Compound & Space group & System & Method & Result \\
\hline
CuMgPtO4 & Imma & - & r2SCAN & energy above the hull (EAH) 72 meV atom⁻¹; E_coh per atom 4.53 eV per atom; Fermi-level density of states 0.12 per eV per atom; band-structure Sommerfeld coefficient γ_band 1.96 mJ/(mol K²); ρ 7.44 g/cm³; ΔEf with SOC -1.312 eV per atom \\
B1 Pt4 & I4₁/amd & - & r2SCAN & energy above the hull (EAH) 93 meV atom⁻¹; E_coh per atom 5.88 eV per atom; Fermi-level density of states 0.47 per eV per atom; band-structure Sommerfeld coefficient γ_band 5.55 mJ/(mol K²); ρ 18.48 g/cm³; ΔEf with SOC -0.066 eV per atom \\
Ni1 Sb1 Te1 & P2₁/c & - & r2SCAN & energy above the hull (EAH) 26 meV atom⁻¹; E_coh per atom 3.37 eV per atom; Fermi-level density of states 0.56 per eV per atom; band-structure Sommerfeld coefficient γ_band 3.93 mJ/(mol K²); ρ 7.74 g/cm³; ΔEf with SOC -0.204 eV per atom \\
Ge1 O6 Sn1 V1 & P4₂nm & - & r²SCAN+U & CV at 50 K 12.6 J/(mol K); CV at 100 K 49.5 J/(mol K); CV at 200 K 118.8 J/(mol K); CV at 298 K 160.2 J/(mol K); CV at 600 K 204.3 J/(mol K); CV at 1000 K 216.9 J/(mol K) \\
Ge1 Ru2 Si1 Y1 & I4mm & +1% biaxial strain in the (001) plane & PBEsol+DMFT & Sommerfeld coefficient γ 5.585 mJ/(mol K²) \\
Ba2Mn2Rh2As3P & C2 & at 1.5 GPa & PBEsol+DMFT & Sommerfeld coefficient γ 25.72 mJ/(mol K²) \\
Cu1 Zn7 & P6̄m2 & - & r2SCAN & energy above the hull (EAH) 2 meV atom⁻¹; E_coh per atom 1.82 eV per atom; Fermi-level density of states 0.16 per eV per atom; band-structure Sommerfeld coefficient γ_band 2.96 mJ/(mol K²); ρ 7.98 g/cm³ \\
Al1 Co2 Sc2 & Immm & - & PBEsol+DMFT & Sommerfeld coefficient γ 11.220 mJ/(mol K²) \\